{"formula": "Hf3Mn2Pd", "sg": "P4/mmm", "xc": "PBEsol", "unit cell volume [Å³]": 95.73, "number of formula units Z": 1, "volume per atom [Å³]": 15.96}
{"formula": "Ag2AlBSe4", "sg": "I-4", "xc": "SevenNet-l3i5 (machine-learned potential)", "unit cell volume [Å³]": 360.1, "number of atoms in the cell": 16}
{"formula": "Cr2SiB2", "sg": "Cmmm", "xc": "r2SCAN", "unit cell volume (10 atoms) [Å³]": 87.50, "volume per atom [Å³]": 8.750}
{"formula": "TaVGe2", "sg": "R-3m", "xc": "PET-OMat-S (machine-learned potential)", "remark": "not the ground state", "unit cell volume (hexagonal axes, 12 atoms) [Å³]": 204.4}
{"formula": "CoNi3Ga4Ge4", "sg": "I-42m", "xc": "PBEsol", "unit cell volume [Å³]": 341.5, "number of atoms in the cell": 24}
{"formula": "PtRh3", "sg": "P4/mmm", "xc": "TPSS", "unit cell volume [Å³]": 56.77, "number of formula units Z": 1}
{"formula": "Cs2NaYbI6", "sg": "Fm-3m", "xc": "r2SCAN", "unit cell volume (40 atoms) [Å³]": 1804}
{"formula": "V2TaSn", "sg": "Cmcm", "xc": "r2SCAN", "unit cell volume (Z = 4) [Å³]": 259.4}